Calculated properties

We ran r2SCAN on melt-quenched amorphous La-Hf-Zr-O-N (cation ratio La:Hf:Zr = 51:39:10, N/(N+O) = 0.1) (remark: a learned potential made the glass) and found that its static relative permittivity ε$_r$ is 22.239.